Simulation summary

Task: estimate the r2SCAN+SOC result for Ga3Al2N3P2 (R3m).
Answer: volume of the conventional unit cell (hexagonal axes, Z = 3) 431.3 Å³ and volume per atom 14.38 Å³

Q: What does PET-OMat-S+D3(BJ) (machine-learned potential) give for GeHf2N4 (Pm)?
A: The unit cell volume is 207.5 Å³ and the number of atoms in the cell is 14.

Task: estimate the r2SCAN result for Sr2Pd5Sn3 (Ibam).
Answer: volume of the unit cell 894.0 Å³ and number of formula units Z 4

Q: What does vdW-DF3-opt1 give for NiCu2Al (P4/mmm)?
A: The volume of the conventional unit cell (4 atoms) is 46.24 Å³.